At the r2SCAN+U level, orthorhombic LiNiPO₄ (lithium nickel phosphate) (Cmcm, no. 63) shows a mean on-site interatomic force constant (IFC) for Li of 66 N/m, a mean on-site interatomic force constant (IFC) for Ni of 189 N/m, a mean on-site interatomic force constant (IFC) for P of 1012 N/m and a mean on-site interatomic force constant (IFC) for O of 343 N/m.